DFT results

cubic LaPb$_3$(110)/cubic beryllium telluride (110) interface by r²SCAN+rVV10 with HSE06 band edges (remark: this method failed a lab check: a barrier's change between two metals on one substrate) → n-type SBH 1.15 eV, p-type SBH 1.23 eV
TiAl2 on InGaAs2(001) by r²SCAN with HSE06 band edges (remark: this method failed its lab check) → n-type SBH -0.24 eV, p-type SBH 0.76 eV
cubic cobalt disilicide (111)/orthorhombic ScAlN$_2$(110) [wurtzite (10-10)] interface by r²SCAN+rVV10 with HSE06 band edges (remark: this method failed a lab check: a barrier's change between two metals on one substrate) → n-type SBH 1.44 eV, p-type SBH 2.77 eV
P4/mmm CoPt(100) on F-43m AlP(110) by r²SCAN+rVV10 with HSE06 band edges (remark: this method failed a lab check: a barrier's change between two metals on one substrate) → n-type SBH 1.01 eV, p-type SBH 1.25 eV
copper(111) on a lithium niobate (11$\bar{2}$0) (lithium niobate structure) substrate by r²SCAN+rVV10 with HSE06 band edges → n-type SBH 0.74 eV
4H-SiC channel with an amorphous Ba$_{0.8}$La$_{0.2}$O$_{1.1}$ dielectric by r²SCAN with hybrid band edges (remark: a learned potential made the glass; this method failed a lab check: barrier for electrons) → conduction band offset of Ba$_{0.8}$La$_{0.2}$O$_{1.1}$ with respect to 4H-SiC -0.223 eV
R-3m PdCoO2(0001) on R-3c TeO3(0001) by r²SCAN+rVV10 with HSE06 band edges (remark: this method failed a lab check: a barrier's change between two metals on one substrate) → n-type SBH -0.0959 eV, p-type SBH 3.24 eV
Re(0001) on YVO4(100) (zircon structure) by r²SCAN+rVV10 with HSE06 band edges → n-type SBH 0.474 eV
tungsten disilicide on a silicon(110) substrate, with Bi segregation by r²SCAN with HSE06 band edges (remark: this method failed its lab check) → n-type SBH 0.32 eV, p-type SBH 0.80 eV
rhodium(001) on a gallium oxide (01$\bar{1}$2) (corundum structure) substrate by r²SCAN+rVV10 with HSE06 band edges → n-type SBH 1.57 eV
PtSn$_4$ on a 3C-SiC(001) substrate by r²SCAN with HSE06 band edges (remark: this method failed its lab check) → n-type SBH 0.54 eV, p-type SBH 1.69 eV
silver(111) on a hafnium oxide (101) (tetragonal zirconia structure) substrate by r²SCAN+rVV10 with HSE06 band edges → n-type SBH 2.13 eV